r2SCAN gives triclinic Sr$_4$Sn$_5$W$_2$O$_{12}$ in P$\bar{1}$ (spin-restricted) a formation energy from the elements of -2.15 eV per atom. r2SCAN predicts that the (10$\bar{1}$1) face of rhombohedral Rb$_4$Au$_7$Sn$_2$ in R$\bar{3}$m (top layer Au, then RbAu) has an E$_{vac}$ − E$_F$ of 3.32 eV. r2SCAN predicts that tetragonal Ca$_2$MnRh$_4$Sb$_3$ in P$\bar{4}$m2 has an average Bader volume of Ca of 14.1 Å³, an average Bader volume of Mn of 13.9 Å³, an average Bader volume of Rh of 22.5 Å³ and an average Bader volume of Sb of 23.6 Å³. r2SCAN+rVV10 and r2SCAN predicts that PbSnS3 in Pnma has a position of the strongest Raman peak of 311 cm⁻¹, an integrated intensity of the strongest Raman line as a percentage of the total of 41, a scattering efficiency of the strongest Raman-active phonon of 7200 ×10⁻⁹ per cm per sr, a Raman efficiency (total) of 17000 ×10⁻⁹ per cm per sr and an orientationally averaged clamped-ion permittivity of 8.83.